1. SrRu4As12 in Im-3: DFT-r2SCAN η of the EFG at As 0.56, absolute value of the nuclear quadrupole coupling constant of arsenic 99.7 MHz, highest As NQR frequency 52.4 MHz
2. potassium calcium fluorocarbonate (KCa(CO3)F) in P-6m2: DFT-r2SCAN (remark: signs depend on the cell's orientation) linear electro-optic coefficient r22 -4.05 pm/V
3. half-Heusler yttrium palladium bismuthide in F-43m, mobile electrons: HSE06 + SOC (PF/τ)_max (300 K) 23 ×10¹⁰ W/(m K² s), (PF/τ)_max (600 K) 56 ×10¹⁰ W/(m K² s), (PF/τ)_max (900 K) 93 ×10¹⁰ W/(m K² s)
4. Cs2VPoSe2 in C2/m: r²SCAN+rVV10 electron m* at 17° relative to the a–b plane normal 1.7 m_0, effective electron mass at 17° to the a direction 3.5 m_0, electron mass parallel to the b-axis 7.0 m_0
5. Nb4NiP (101) surface in P4/mcc, 7.7 Å thick film: DFT-r2SCAN work function 4.09 eV
6. SiC in P3m1, N on C's site, site 1a at 0 0 0.55: DFT-HSE06 (+/0) donor level above the valence band 2.58 eV, donor ionization energy (+/0) 0.05 eV [experiment: SiC (6H, P63mc): defect level below the conduction band = 81 meV, or 0.081 eV (for N, donor, h site), defect level below the conduction band = 0.142 eV (for N, donor, cubic site c2)]
7. YBiAl2O6 in Pmn2_1, sodium interstitial: the study of a defect (r²SCAN, against HSE06's band edges, with one trapped carrier's self-interaction removed) ΔEf of the defect at midgap under optimal growth conditions for its formation 5.30 eV, interstitial incorporation energy of sodium from its elemental phase, with the Fermi level at the centre of the band gap 3.49 eV
8. Cu2Mn3Sn(PO4)6 in P1: r²SCAN+U occupation n_5p per Sn atom 0.9, band center ε_5p − E_VBM of occupied Sn states -6.92 eV, occupation n_3p per P atom 1.0, band center ε_3p − E_VBM of occupied P states -6.20 eV, occupation n_2p per O atom 5.1, band center ε_2p − E_VBM of occupied O states -4.01 eV
9. Ti8CrBi2 in Immm: DFT-r2SCAN occupation n_3d per Ti atom 3.0, Ti 3d-band center vs. EF (occupied states) -1.46 eV, occupation n_3d per Cr atom 5.3, Cr 3d-band center vs. EF (occupied states) -1.75 eV, occupation n_6s per Bi atom 1.6, Bi 6s-band center vs. EF (occupied states) -12.22 eV
10. TiNb2Pd in F-43m: DFT-r2SCAN reflectance at a wavelength of 450 nm 67 %, reflectance at a wavelength of 550 nm 76 %, reflectance at a wavelength of 633 nm 73 %, reflectance at a wavelength of 650 nm 71 %
11. BaCa2MgAu4 in R-3m: DFT-r2SCAN formation enthalpy -0.71 eV atom⁻¹
12. YScSb in P4/nmm, (100) surface, ending in half a plane of YScSb over YScSb: DFT-r2SCAN average surface stress (fxx + fyy)/2 (positive in tension) 1.3 N/m